Calculated properties

| Compound | Space group | Case | Theory | Result |
|---|---|---|---|---|
| P2/c Lu2WO6(001)/Ama2 Sr2GeSe4(010) | - | - | r2SCAN+rVV10 with HSE06 band edges | valence band discontinuity ΔEv (positive if higher in Lu2WO6) -2.16 eV; conduction band discontinuity ΔEc (positive if higher in Lu2WO6) -0.0557 eV |
| Rb2Bi2(SeO3)3F2 | Cm | - | r2SCAN meta-GGA | total (electronic + ionic) dielectric constant 23.1 |
| Rb2Pa(IO3)6 | R-3 | - | r2SCAN shifted to the HSE06 gap | long-wavelength refractive index 1.88; high-frequency dielectric constant 3.55; refractive index at 589 nm 1.93; optical anisotropy Δn in the long-wavelength limit 0.081; optical anisotropy Δn (589 nm) 0.073; E_onset (direct absorption, α = 1/μm) 5.02 eV |
| AgCuAl2S4 | I-42m | biaxially strained by +1.5% in the (001) plane | HSE06 hybrid DFT | effective mass of electrons 0.25 m0 |